Simulation summary

[r²SCAN] triclinic SrS2O7 in P-1: elastic stiffness C44 = 12.9 GPa, elastic stiffness C55 = 20.4 GPa, elastic stiffness C66 = 8.3 GPa, elastic stiffness C14 = -6.9 GPa, elastic stiffness C15 = 1.0 GPa, elastic stiffness C16 = -8.2 GPa
[r²SCAN] K2NiF4-type Ba2RuO4 in I4/mmm: ε″ (interband, 0.5 eV) = 0.17, ε″ (interband, 0.75 eV) = 0.04, ε″ (interband, 1 eV) = 0.01, ε″ (interband, 1.25 eV) = 0.01, ε″ (interband, 1.5 eV) = 0.03, ε″ (interband, 2 eV) = 0.63
[MVS] trigonal Sr3SeTe2 in P-3m1, neutral interstitial Se, 24-atom cell: calculated largest eigenvalue gap in the neighborhood of the Fermi level = 2.483 eV, calculated HOMO-LUMO energy gap ΔEHL = 2.483 eV
[r2SCAN+rVV10] Sn2TeSe2 in Immm: total DOS at the Fermi energy calculated with SOC = 0.35 per eV per atom
[r²SCAN] La5RuGa2 in Pbam: shortest La–Ru distance = 2.72 angstrom, shortest La–Ga distance = 3.19 angstrom
[r2SCAN+rVV10] orthorhombic SrIn2SnBi2 in Pmc21: bulk resistivity times mean free path along the axis where the product is largest = 50.9 ×10⁻¹⁶ Ω m²
[HSE06+BSE] LiAlS2 in I-42d: n_BSE(589 nm) = 2.229
[r²SCAN] URuAl in P-62m: electric field gradient Vzz at Al = 1.38 ×10²¹ V/m², η of the EFG at Al = 0.79, Al quadrupolar coupling constant CQ (absolute value) = 4.88 MHz, highest Al NQR frequency = 1.34 MHz
[r2SCAN+rVV10] cubic AcCu2In in Fm-3m: crystal density = 9.02 g/cc, decomposition energy (negative if stable) = 154 meV/atom, crystal binding energy relative to isolated atoms = 3.85 eV/atom, density of states at the Fermi level = 0.39 per eV per atom
[HSE06] triclinic C24H14O4 in P-1: calculated direct band gap = 3.54 eV, calculated energy gap including spin-orbit interaction = 3.47 eV
[PBEsol+U] triclinic CuWO4 in P-1: strongest infrared line wavenumber = 734 cm-1, intensity of the strongest IR band = 1285 km/mol, total integrated IR intensity = 6356 km/mol, maximum polar LO phonon wavenumber = 924 cm-1
[r2SCAN+SOC] MgNb2O6 in Pbcn, holes: Seebeck coefficient at 300 K and a carrier concentration of 1e+18 cm⁻³ = 724 μV/K, Seebeck coefficient at 300 K and a carrier concentration of 1e+19 cm⁻³ = 526 μV/K, Seebeck coefficient at 300 K and a carrier concentration of 1e+20 cm⁻³ = 334 μV/K, Seebeck coefficient at 300 K and a carrier concentration of 1e+21 cm⁻³ = 167 μV/K